{"compound": "cubic antiperovskite Mg3SbN", "method": "r²SCAN", "total magnetic moment [μB/formula unit]": 0.00}
{"compound": "FePt4", "space_group": "I4/m", "method": "BLYP", "total magnetic moment [μB/formula unit]": 3.94}
{"compound": "Fe3Co4Ge", "space_group": "P4/mmm", "method": "GGA-PBEsol", "total magnetic moment [μB/formula unit]": 14.16}
{"compound": "MoVPt2Te8", "space_group": "P2", "method": "GGA-PBEsol", "remark": "doubtful; another spin order may be lower", "total magnetic moment [μB/formula unit]": 0.57}
{"compound": "Cu2MnSnO4", "space_group": "Pmn21", "method": "PBE+U", "remark": "another spin order may be lower", "total magnetic moment [μB/formula unit]": 4.99}
{"compound": "Ag2GaVTe4", "space_group": "I-4", "method": "PBE0", "remark": "another spin order may be lower", "total magnetic moment [μB/formula unit]": 2.0}
{"compound": "HgGa2SnAs4", "space_group": "I-42m", "method": "HSE06+D3", "total magnetic moment [μB/formula unit]": 0.00}
{"compound": "CuTi3S6", "space_group": "R3m", "method": "r²SCAN", "remark": "the magnetic order is undecided", "total magnetic moment [μB/formula unit]": 0.89}
{"compound": "CoPd6Cu", "space_group": "P4/mmm", "method": "r²SCAN", "total magnetic moment [μB/formula unit]": 3.79}
{"compound": "Ni3Ge", "space_group": "Fm-3m", "method": "r²SCAN", "total magnetic moment [μB/formula unit]": 0.00}